{"formula": "Ga₃VO₇", "sg": "R3m", "case": "p-type carriers", "xc": "r2SCAN + spin-orbit coupling", "highest power factor over relaxation time (300 K) [×10¹⁰ W/(m K² s)]": 16, "highest power factor over relaxation time (600 K) [×10¹⁰ W/(m K² s)]": 26, "highest power factor over relaxation time (900 K) [×10¹⁰ W/(m K² s)]": 29}
{"formula": "YbYHf₂Si₈C₃N₁₁", "sg": "P1", "xc": "r2SCAN", "shear modulus [GPa]": 130, "Young's modulus [GPa]": 320}
{"formula": "elpasolite CLLC", "xc": "r2SCAN+rVV10", "highest NQR line (Cl) [MHz]": 2.23}
{"formula": "La₄Ga₂Al₄SnGe", "sg": "Imm2", "xc": "r2SCAN", "density [g/cm³]": 5.510, "mean distance to the nearest neighbour [Å]": 2.785, "lattice constant a [Å]": 4.383, "lattice constant b [Å]": 17.97, "lattice constant c [Å]": 7.606, "mean distance from Ge to its 3 nearest neighbours [Å]": 2.466}